When ScOBr (Cmcm, #63) is calculated with the Bethe-Salpeter equation (on r2SCAN's bands), the binding energy of the lowest singlet exciton by the Bethe-Salpeter equation is 0.879 eV, the height of the first bright exciton above the lowest singlet is 1 meV, the total oscillator strength of the first bright exciton is 2.29 per nm³, the best-polarised oscillator strength of the first bright exciton is 6.9 per nm³ and the height of the lowest singlet exciton above the lowest triplet is 94.8 meV.

When brucite Mg(OH)2 (P-3m1) is calculated with the Bethe-Salpeter equation (on r2SCAN's bands), the binding energy of the lowest singlet exciton by the Bethe-Salpeter equation is 0.914 eV, the height of the first bright exciton above the lowest singlet is 0.000 meV, the total oscillator strength of the first bright exciton is 5.27 per nm³, the best-polarised oscillator strength of the first bright exciton is 7.9 per nm³ and the height of the lowest singlet exciton above the lowest triplet is 202.4 meV.

We ran the Bethe-Salpeter equation (on r2SCAN's bands) on Na$_2$RbH$_2$F (I$\bar{4}$m2, #119) and found that its binding energy of the lowest singlet exciton by the Bethe-Salpeter equation is 1.165 eV, its height of the first bright exciton above the lowest singlet is 0.000 meV and its height of the lowest singlet exciton above the lowest triplet is 641.7 meV.

We ran the Bethe-Salpeter equation (on r2SCAN's bands) on AsOBr (P2$_1$/c, #14) and found that its binding energy of the lowest singlet exciton by the Bethe-Salpeter equation is 0.416 eV and its height of the first bright exciton above the lowest singlet is 0.000 meV.

We ran the Bethe-Salpeter equation (on r2SCAN's bands) on LiNa$_2$TeF (P4/mmm, #123) and found that its binding energy of the lowest singlet exciton by the Bethe-Salpeter equation is 0.416 eV, its height of the first bright exciton above the lowest singlet is 374 meV and its height of the lowest singlet exciton above the lowest triplet is 47.2 meV.

We ran the Bethe-Salpeter equation (on r2SCAN's bands) on AlLiH$_4$ (I4$_1$/a, #88) (gap: HSE06) and found that its binding energy of the lowest singlet exciton by the Bethe-Salpeter equation is 0.567 eV, its height of the first bright exciton above the lowest singlet is 293 meV, its total oscillator strength of the first bright exciton is 0.66 per nm³, its best-polarised oscillator strength of the first bright exciton is 2.0 per nm³ and its height of the lowest singlet exciton above the lowest triplet is 173.3 meV.

We ran the Bethe-Salpeter equation (on r2SCAN's bands) on Cs2PbCl6 (P-3m1) and found that its binding energy of the lowest singlet exciton by the Bethe-Salpeter equation is 1.240 eV, its height of the first bright exciton above the lowest singlet is 471 meV, its total oscillator strength of the first bright exciton is 0.53 per nm³ and its height of the lowest singlet exciton above the lowest triplet is 213.1 meV.

We ran the Bethe-Salpeter equation (on r2SCAN's bands) on K2AgAs (Cmcm) and found that its binding energy of the lowest singlet exciton by the Bethe-Salpeter equation is 0.241 eV.

When AlAuCl$_4$ (P$\bar{4}$2c, #112) is calculated with the Bethe-Salpeter equation (on r2SCAN's bands), the binding energy of the lowest singlet exciton by the Bethe-Salpeter equation is 1.173 eV, the height of the first bright exciton above the lowest singlet is 0.000 meV, the total oscillator strength of the first bright exciton is 0.97 per nm³, the best-polarised oscillator strength of the first bright exciton is 1.4 per nm³ and the height of the lowest singlet exciton above the lowest triplet is 719.8 meV.

We ran the Bethe-Salpeter equation (on r2SCAN's bands) on Na$_4$O$_3$ (P2/m, #10) and found that its binding energy of the lowest singlet exciton by the Bethe-Salpeter equation is 1.812 eV, its height of the first bright exciton above the lowest singlet is 650 meV, its total oscillator strength of the first bright exciton is 0.89 per nm³, its best-polarised oscillator strength of the first bright exciton is 2.7 per nm³ and its height of the lowest singlet exciton above the lowest triplet is 1084.6 meV.

We ran the Bethe-Salpeter equation (on r2SCAN's bands) on CsBeInF4 (Pnma) and found that its binding energy of the lowest singlet exciton by the Bethe-Salpeter equation is 1.249 eV, its height of the first bright exciton above the lowest singlet is 45 meV, its separation of the lowest singlet from the first that isn't dark is 45 meV, its total oscillator strength of the first bright exciton is 4.16 per nm³, its best-polarised oscillator strength of the first bright exciton is 12.5 per nm³ and its height of the lowest singlet exciton above the lowest triplet is 1358.7 meV.

When Ti$_2$O$_3$(OH)$_2$·2H$_2$O (C2/m, #12) is calculated with the Bethe-Salpeter equation (on r2SCAN's bands), the binding energy of the lowest singlet exciton by the Bethe-Salpeter equation is 1.360 eV, the height of the first bright exciton above the lowest singlet is 83 meV, the separation of the lowest singlet from the first that isn't dark is 83 meV, the total oscillator strength of the first bright exciton is 1.37 per nm³, the best-polarised oscillator strength of the first bright exciton is 4.1 per nm³ and the height of the lowest singlet exciton above the lowest triplet is 260.4 meV.